Calculated properties

Calculations on monoclinic Sr2(O2)F2 (C2/m, #12) with r²SCAN yield a volume of the conventional unit cell (Z = 2) of 186.0 Å³. Calculations on monoclinic Ba2Hg3Pd7O14 (C2/m, #12) with r²SCAN yield a volume of the conventional unit cell (Z = 2) of 730.1 Å³. With r²SCAN, we obtain for monoclinic Zn3Al2 (P21/m, #11) a cell volume (Z = 2) of 151.1 Å³. With DFT-LDA, we obtain for cubic TaIrCu4 (F-43m, #216) a volume of the conventional unit cell (Z = 4) of 290.3 Å³ and a volume per atom of 12.09 Å³. Calculations on rhombohedral BaPtGa2 (R-3m, #166) with r²SCAN yield a cell volume V (hexagonal axes) of 289.7 Å³ and a number of atoms in the cell of 12. With PET-OMat-S (machine-learned potential), we obtain for B2NP (P-4m2) a unit cell volume (8 atoms) of 69.11 Å³ and a volume per atom of 8.639 Å³. Calculations on tetragonal RhPt2Au (P4/mmm, #123) with r²SCAN yield a conventional cell volume (Z = 1) of 62.24 Å³. Calculations on trigonal HfWSe2Te2 (P3m1, #156) with rVV10 yield a cell volume V of 155.9 Å³ and a number of atoms in the cell of 6. With r²SCAN, we obtain for rhombohedral CsMnCl4 (R-3, #148) a cell volume (hexagonal axes) of 1623 Å³ and a number of formula units Z of 9. Calculations on MgCd4Se5 (R3m) with r2SCAN+D4 yield a unit cell volume (hexagonal axes) of 840.4 Å³ and a number of formula units Z of 3. With r²SCAN, we obtain for orthorhombic W3Mo2Cr (Cmmm, #65) a unit cell volume (Z = 4) of 362.4 Å³. Calculations on tetragonal Gd4MnFe3Si4 (I-42m, #121) with GGA-PBEsol yield a volume of the conventional unit cell of 420.4 Å³ and a number of atoms in the cell of 24.